Computed values

With r2SCAN, we obtain for Sc6Au2ON (Fm-3m) a nearest-neighbour bond length d(Sc–N) of 2.17 angstrom, a nearest-neighbour bond length d(Sc–O) of 2.20 angstrom and a nearest-neighbour bond length d(Sc–Au) of 3.09 angstrom.
Calculations on Cs2Sc2ZrS6 (C2/m) with r2SCAN+rVV10 yield a nearest-neighbour bond length d(Zr–S) of 2.57 angstrom, a nearest-neighbour bond length d(Sc–S) of 2.59 angstrom and a nearest-neighbour bond length d(Cs–S) of 3.43 angstrom.
With r2SCAN, we obtain for F6OsPb (P-1, #2) a nearest-neighbour bond length d(Os–F) of 1.91 angstrom and a nearest-neighbour bond length d(Pb–F) of 2.49 angstrom.
Calculations on CuDySb2 (P4/nmm, #129) with r2SCAN yield a nearest-neighbour bond length d(Cu–Sb) of 2.65 angstrom, a minimum Sb–Sb interatomic distance of 3.01 angstrom and a nearest-neighbour bond length d(Dy–Sb) of 3.15 angstrom.
Calculations on AlRbTe4Th (P21/m, #11) with r2SCAN+rVV10 yield a nearest-neighbour bond length d(Al–Te) of 2.57 angstrom, a nearest-neighbour bond length d(Th–Te) of 3.13 angstrom and a nearest-neighbour bond length d(Rb–Te) of 3.52 angstrom.
Calculations on Ba4Fe3O10 (I4/mmm, #139) with r2SCAN+U yield a nearest-neighbour bond length d(Fe–O) of 1.91 angstrom and a nearest-neighbour bond length d(Ba–O) of 2.71 angstrom.
Calculations on CaN4Nb2 (Cmcm, #63) with r2SCAN yield a nearest-neighbour bond length d(Nb–N) of 1.96 angstrom and a nearest-neighbour bond length d(Ca–N) of 2.35 angstrom.
Calculations on AsNi6Si (P4/mmm, #123) with r2SCAN yield a minimum Ni–Ni interatomic distance of 2.45 angstrom, a nearest-neighbour bond length d(Ni–Si) of 2.45 angstrom and a nearest-neighbour bond length d(Ni–As) of 2.48 angstrom.